DFT results

orthorhombic intermetallic La<sub>2</sub>Pt<sub>3</sub>Zn<sub>5</sub> in #72 by r²SCAN -> nearest-neighbour Pt–Zn distance 2.53 Å, nearest-neighbour spacing d(Zn–Zn) 2.59 Å, nearest-neighbour La–Pt distance 3.10 Å
hexagonal yttrium bismuth indium oxide (YBiIn<sub>2</sub>O<sub>6</sub>) in #187 by r2SCANh -> calculated smallest valence-to-conduction band gap at the same k-point 3.286 eV
rhombohedral calcium yttrium zirconium oxide (CaY<sub>2</sub>ZrO<sub>6</sub>) in #146, oxygen-site nitrogen (N<sub>O</sub>), 9b lattice site, (x, y, z) = (0.01, 0.37, 0.78), growth limit where this defect forms most easily by r2SCAN with HSE06 band edges -> defect formation energy ΔH<sub>D</sub>,q (q = +3, E<sub>F</sub> = E<sub>V</sub>) -2.67 eV, defect formation energy ΔH<sub>D</sub>,q (q = +2, E<sub>F</sub> = E<sub>V</sub>) -1.35 eV, defect formation energy ΔH<sub>D</sub>,q (q = 0, E<sub>F</sub> = E<sub>V</sub>) 2.22 eV, defect formation energy ΔH<sub>D</sub>,q (q = -1, E<sub>F</sub> = E<sub>V</sub>) 4.56 eV
trigonal GeTe<sub>2</sub> in #164 by HISS -> lowest zone-center optical phonon frequency (negative if imaginary) 115.0 1/cm
MgB12C2 in Imma, at 600 K by r²SCAN -> median mean free path of heat-carrying phonons 24 nm, thermal-conductivity-weighted median phonon group velocity 6.9 km/s, median heat-carrier lifetime 4.0 ps
orthorhombic lead scandium sulfide (PbSc<sub>2</sub>S<sub>4</sub>) in #62 by r2SCAN shifted to the HSE06 gap -> calculated absorption edge offset above E<sub>g</sub> 0.48 eV, direct absorption onset at α = 10 μm⁻¹ 3.32 eV, α<sub>direct</sub> at λ = 589 nm 0.00 per μm, theoretical maximum power conversion efficiency of a 0.5 μm thick solar cell from direct absorption 5.2 %
tetragonal intermetallic UNiSn<sub>2</sub> in #129 by BEEF-vdW (remark: not the ground state; doubtful) -> formation energy per atom -0.21 eV/atom
Ni5TlAs in P4/mmm by r²SCAN -> R at 589 nm 60.63 %, refractive index at 589 nm 2.305, extinction coefficient k at 589 nm 3.535, refractive index at 193 nm 1.685, extinction coefficient k at 193 nm 1.829
InO in I4/mmm by r2SCAN + spin-orbit coupling -> carrier concentration n = p in the undoped material at 600 K 7.9e+14 per cm³, carrier concentration n = p in the undoped material at 900 K 4.9e+16 per cm³
RbCs2P in Fm-3m by r2SCAN+D3(BJ) -> atomic volume 38.7 Å³/atom
tetragonal intermetallic IrMn in #123 by HSE -> electronic DOS in a window of about ±0.4 eV centered on the Fermi energy 0.791 states/eV per atom, largest atomic spin magnetic moment 3.878 Bohr magnetons
tetragonal LaCeO<sub>2</sub>Cl<sub>2</sub> in #99 by HSE -> maximum absolute site-projected moment within Ce spheres 0.94 Bohr magnetons
cubic GeTe(110) grown on cubic InP(110) by r2SCAN+rVV10 with HSE06 band edges -> valence band offset E<sub>v</sub>(film) − E<sub>v</sub>(substrate) 1.22 eV, conduction band offset E<sub>c</sub>(film) − E<sub>c</sub>(substrate) 0.122 eV
Sr2Ti2As2OF2 in I4/mmm by r²SCAN -> per-atom electron population of the occupied O(2p) states 4.9, occupied O 2p band centre relative to the VBM -6.17 eV, per-atom electron population of the occupied F(2p) states 5.8, occupied F 2p band centre relative to the VBM -6.15 eV
Bi2Sn3S8 in C2/m by r2SCAN+rVV10 -> m*<sub>h</sub> (12° off [101]) 0.27 mₑ, hole band mass in a direction inclined at 22° to [001] 1.1 mₑ, hole effective mass along the b axis 2.0 mₑ
rhombohedral UOICl in #160 by r2SCAN+rVV10 -> V<sub>zz</sub>(O) -2.77 ×10²¹ V/m², EFG asymmetry (O) 0.47, magnitude of the O quadrupole coupling constant 1.71 MHz, highest O NQR frequency 0.494 MHz, V<sub>zz</sub>(I) 14.6 ×10²¹ V/m², EFG asymmetry (I) 0.26